First-principles data

TaW2 (I4/mmm, No. 139)
functional: PBE
volume of the unit cell (6 atoms): 100.3 Å³

ZrMnIr2 (Pmmm, No. 47)
functional: r2SCAN
volume of the unit cell: 63.88 Å³
number of formula units Z: 1

Cu2ZrIn (Fm-3m)
functional: r2SCAN
volume of the unit cell: 260.5 Å³
number of formula units Z: 4

LiRh3 (Imm2, No. 44)
functional: r2SCAN
volume of the unit cell (8 atoms): 105.9 Å³
volume per atom: 13.24 Å³

TlPbZrTaO6 (Pmn2_1, No. 31)
functional: HSE06
volume of the unit cell (Z = 2): 277.2 Å³

LaPtAl4 (Cmcm, No. 63)
functional: r2SCAN
volume of the unit cell (24 atoms): 469.4 Å³

barium metaniobate (BaNb2O6) (Pbam, No. 55)
functional: PBE0-1/3
volume of the unit cell (18 atoms): 246.2 Å³

MnPtSe4 (P2/m, No. 10)
functional: rev-vdW-DF2
volume of the unit cell (Z = 1): 123.2 Å³

InPN2 (P3m1, No. 156)
functional: PBE+D3(BJ)
volume of the unit cell (4 atoms): 55.39 Å³

antifluorite beryllium carbide
functional: r2SCAN
volume of the unit cell: 80.64 Å³
number of formula units Z: 4

Y2Sc3Pt2 (C2/c, No. 15)
functional: r2SCAN
volume of the unit cell: 665.8 Å³
number of formula units Z: 4
volume per atom: 23.78 Å³

BaSrAuGa (R3m, No. 160)
functional: LDA
volume of the unit cell (hexagonal axes): 416.8 Å³
number of atoms in the cell: 12

Cs5Nb2S4Br9 (Immm, No. 71)
functional: r2SCAN+rVV10
volume of the unit cell: 1344 Å³
number of atoms in the cell: 40

Ga2AlBP4 (R3m, No. 160)
functional: r2SCAN
volume of the unit cell (hexagonal axes): 436.7 Å³
number of atoms in the cell: 24

Mn6O (P-31m, No. 162)
functional: r2SCAN
volume of the unit cell (Z = 1): 69.48 Å³

LuHBr (R-3m, No. 166)
functional: r2SCAN+rVV10
volume of the unit cell (hexagonal axes, Z = 6): 333.7 Å³

PdAgSn4 (P4/mmm, No. 123)
functional: PBEsol
volume of the unit cell: 141.2 Å³
number of formula units Z: 1
volume per atom: 23.53 Å³

TlTaF6 (R-3m, No. 166)
functional: r2SCAN
volume of the unit cell (hexagonal axes, 24 atoms): 406.3 Å³

Sr2Ni4Si3 (I-4m2, No. 119)
functional: r2SCAN
volume of the unit cell: 316.5 Å³
number of atoms in the cell: 18
volume per atom: 17.58 Å³

KYTe2 (R-3m)
functional: LAK
volume of the unit cell (hexagonal axes): 442.0 Å³
number of formula units Z: 3

W8SiGe3 (P422, No. 89)
functional: HSE06
volume of the unit cell (12 atoms): 179.4 Å³

CuRh2 (P-3m1, No. 164)
functional: SCAN
volume of the unit cell: 38.90 Å³
number of formula units Z: 1

TiNbAl4 (Amm2)
functional: HSE06
volume of the unit cell (12 atoms): 189.7 Å³

Mg2Zn2SiGeO8 (Cm)
functional: rigid-ion Morse (force field)
volume of the unit cell: 327.2 Å³
number of formula units Z: 2

CoMnSnF6 (R3, No. 146)
functional: HSE06
volume of the unit cell (hexagonal axes, Z = 3): 420.9 Å³

Ba32OTe31 (R3m, No. 160)
functional: r2SCAN+rVV10
volume of the unit cell (hexagonal axes): 8248 Å³
number of atoms in the cell: 192
volume per atom: 42.96 Å³

Pb3Sn3TeSe5 (Cm)
functional: PBEsol
volume of the unit cell (Z = 4): 1349 Å³
volume per atom: 28.10 Å³

MgIrZn (I4mm, No. 107)
functional: PET-OMAD-S (machine-learned potential)
volume of the unit cell (6 atoms): 88.16 Å³

LiNi2IO6 (R3, No. 146)
functional: HSE06
volume of the unit cell (hexagonal axes): 316.1 Å³
number of atoms in the cell: 30
volume per atom: 10.54 Å³

CH2Cl2·H2O (P21)
functional: r2SCAN+D4
volume of the unit cell (16 atoms): 225.4 Å³

CrB-type ThPt
functional: r2SCAN
volume of the unit cell: 197.4 Å³
number of formula units Z: 4

SrPb3 (Pm-3m, No. 221)
functional: PBEsol
volume of the unit cell: 120.7 Å³
number of formula units Z: 1